AgCu2PS4 (010) deposited on Ag2ZnSiS4 (010)
functional: r²SCAN+rVV10 with HSE06 band edges
band offset VBM(film) − VBM(substrate): 0.49 eV
band offset CBM(film) − CBM(substrate): 0.00 eV

Nb3Si1.5Ga0.5 (P4/mbm), random alloy
functional: r²SCAN
energy of mixing: -17.5 meV per atom
regular-solution coefficient of the mixing energy: -0.234 eV per shared site
calculated density: 7.35 g/cc
(V − V_Vegard)/V_Vegard: -0.1 %

3R-tungsten disulfide
functional: r²SCAN and r²SCAN+rVV10
remark: signs depend on the cell's orientation
Pockels coefficient r33: 1.12 pm/V
Pockels coefficient r22: 0.57 pm/V
Pockels coefficient r51: 0.14 pm/V
Pockels coefficient r13: 0.06 pm/V

monoclinic Hg2Cs2Br2I3Cl (Pm), +0.8% strain applied along the [001] axis
functional: HSE
remark: doubtful: it relaxed to a cell whose proportions differ from the given one's by over 8%
electron band mass: 0.54 m0

ScPSe4 (P-1)
functional: HSE06 with spin–orbit coupling
intrinsic electrical conductivity in the most conductive direction divided by the relaxation time at 900 K: 0.00043 ×10¹⁸ per Ω m s
undoped electrical conductivity normalised by relaxation time τ (second principal axis, 900 K): 0.00023 ×10¹⁸ per Ω m s
electrical conductivity divided by relaxation time (undoped, third-best conducting axis, 900 K): 7.1e-05 ×10¹⁸ per Ω m s

monoclinic K2SiO2N2H4 (P2_1/c)
functional: r²SCAN
minimum N–H interatomic distance: 1.01 Å
minimum Si–O interatomic distance: 1.61 Å
minimum K–O interatomic distance: 2.71 Å

hexagonal In3Au2Mg3 (P-62m)
functional: r²SCAN
average Bader volume per Mg atom: 6.4 Å3
average Bader volume per Au atom: 31.3 Å3
average Bader volume per In atom: 27.8 Å3

rhombohedral CoFe6 (R-3m)
functional: r²SCAN
net magnetic moment μ: 2.50 μ_B/atom